## K$_4$BiPu$_3$O$_{12}$ (I4/mmm)
DFT (r2SCAN) results
energy above hull: 27 meV/atom
cohesive energy: 4.90 eV/atom
density: 6.77 g/cm³
formation energy with spin-orbit coupling: -2.463 eV/atom

## Li6Ir2O7 (P-1)
DFT (r2SCAN) results
energy above hull: 51 meV/atom
cohesive energy: 4.51 eV/atom
density: 6.41 g/cm³
formation energy with spin-orbit coupling: -1.616 eV/atom

## Cs$_4$CaCd$_3$Br$_{12}$ (Im$\bar{3}$m)
r²SCAN+rVV10 results
energy above hull: 15 meV/atom
cohesive energy: 3.03 eV/atom
density: 4.58 g/cm³

## AlPNCl$_5$ (P$\bar{1}$)
r²SCAN+rVV10 results
energy above hull: 57 meV/atom
cohesive energy: 3.59 eV/atom
density: 2.00 g/cm³
measured: AlPNCl5 (phase not stated): density 1.91 g/cm³ (single crystal, triclinic, X-ray density)

## SrGe2F6 (C2/m)
r²SCAN+rVV10 results
energy above hull: 96 meV/atom
cohesive energy: 4.62 eV/atom
density: 4.00 g/cm³

## C12H16MoO7P (P-1)
r²SCAN+rVV10 results
energy above hull: 272 meV/atom
cohesive energy: 4.75 eV/atom
density: 1.90 g/cm³

## SrPdPuO$_6$ (P$\bar{3}$1c)
DFT (r2SCAN) results
energy above hull: 69 meV/atom
cohesive energy: 5.00 eV/atom
density: 6.62 g/cm³
formation energy with spin-orbit coupling: -2.154 eV/atom

## KSrScBr$_6$ (P$\bar{3}$1c)
r²SCAN+rVV10 results
energy above hull: 36 meV/atom
cohesive energy: 3.87 eV/atom
density: 3.42 g/cm³

## Cs$_2$CuAl$_3$F$_{12}$ (R$\bar{3}$m)
DFT (r2SCAN) results
energy above hull: 36 meV/atom
cohesive energy: 4.90 eV/atom
density: 4.13 g/cm³

## Na$_3$La$_2$CeTe$_6$ (C2/m)
r²SCAN+rVV10 results
energy above hull: 0.0 meV/atom
cohesive energy: 4.22 eV/atom
density: 5.11 g/cm³
formation energy with spin-orbit coupling: -1.613 eV/atom

## C$_{10}$H$_{13}$BiI$_2$O$_2$ (C2/c)
r²SCAN+rVV10 results
energy above hull: 194 meV/atom
cohesive energy: 4.42 eV/atom
density: 3.01 g/cm³
formation energy with spin-orbit coupling: -0.178 eV/atom

## RaSrCo$_2$O$_6$ (Amm2)
r²SCAN+U results
remark: One compound that might be among its lowest competing phases, Ra8Co7O21 (structure by analogy, space group Fdd2, with 72 atoms in its primitive cell), went uncalculated, so the energy above the hull may be too low
energy above hull: 38 meV/atom

## MgZn$_2$As$_2$ (P$\bar{3}$m1)
DFT (r2SCAN) results
energy above hull: 0.0 meV/atom
cohesive energy: 2.51 eV/atom
density: 5.33 g/cm³

## LiRaB$_3$S$_6$ (Cc)
DFT (r2SCAN) results
energy above hull: 5 meV/atom
cohesive energy: 4.63 eV/atom
density: 2.96 g/cm³
formation energy with spin-orbit coupling: -1.050 eV/atom

## MnSnVCl$_6$ (P$\bar{3}$1c)
r²SCAN+U+rVV10 results
energy above hull: 29 meV/atom
density: 3.30 g/cm³
formation energy with spin-orbit coupling: -1.434 eV/atom

## CsKMn2Br6 (C2/c)
r²SCAN+U+rVV10 results
energy above hull: 88 meV/atom
density: 3.47 g/cm³